Calculated properties

- AsF5 [I4]: r2SCAN+rVV10 modulus of rigidity 11 GPa, E 27 GPa
- wulfenite (lead(II) molybdate) [I41/a, #88]: HSE06 hybrid DFT calculated minimum direct energy gap 3.88 eV
- EuPt2Al2 [I4/mmm, #139]: DFT (PBEsol) f → unoccupied band transition energy within Hubbard-I 0.3 eV
- alpha-rubidium azide: G₀W₀@r2SCAN (with r2SCAN's spin-orbit coupling added) calculated lowest direct energy gap at the G0W0 level including spin–orbit interaction 7.86 eV, calculated G₀W₀+SOC gap difference Eg(direct) − Eg(fundamental) 0.12 eV
- K4Hf5O12 [P-3m1, #164]: HSE06 hybrid DFT magnetic moment 0.00 μ_B/atom
- Na2CaCuH5 [I4/mcm]: r2SCAN meta-GGA calculated energy band gap 2.41 eV
- lithium iron(III) oxide [P21, #4]: r2SCAN+U crystallographic density Dx 3.42 g/cc; vs expt.: LiFeO2 (cubic, Fm-3m): density = 4.368 g/cm³ (single crystal)
- Al3P2As [P3m1]: DFT (PBE) lowest zone-center optical phonon frequency (negative if imaginary) 78.55 1/cm